Calculated properties

compound; symmetry; theory; remark; result
Zr2AlC MAX phase; P63/mmc; r2SCAN; -; unit cell volume (Z = 2) 139.2 Å³
HfTa3N6; P21/m; r2SCAN; -; "unit cell volume 203.4 Å³; number of formula units Z 2"
ScIn3AlN5; R3m; optB86b-vdW; -; unit cell volume (hexagonal axes, 30 atoms) 433.6 Å³
MnFe5Al4; P4/mmm; PBEsol; doubtful; "unit cell volume (Z = 1) 112.6 Å³; volume per atom 11.26 Å³"
HfSn2GeO8; Cmm2; LDA; -; "unit cell volume (Z = 2) 270.8 Å³; volume per atom 11.29 Å³"
BaCuO2 (barium cuprate); Pnma; r2SCAN+U; -; unit cell volume (Z = 4) 258.1 Å³
Co3CuN; Pm-3m; HSE06; -; "unit cell volume 52.96 Å³; number of formula units Z 1"
Ti2Ni6B; Fm-3m; r2SCAN; -; "unit cell volume 400.7 Å³; number of atoms in the cell 36"
Co2Ag3Ru; P2/m; LDA; -; "unit cell volume (Z = 1) 82.75 Å³; volume per atom 13.79 Å³"
wurtzite-kesterite copper zinc silicon sulfide; -; HSE06; -; "unit cell volume 293.9 Å³; number of formula units Z 2"
Fe4NiAl5; P4/mmm; PBEsol; -; unit cell volume (Z = 1) 115.4 Å³
HgNO3 (mercurous nitrate); P21; r2SCAN+rVV10; -; unit cell volume (40 atoms) 584.4 Å³